Computed values

With r²SCAN, we obtain for GeSi4Sn3 (P2) (+1.2% uniaxial strain along [001]) a longest Sn–X distance (X = first-shell neighbor) of 2.732 Å and an average strain perpendicular to the loading direction of -0.336 %.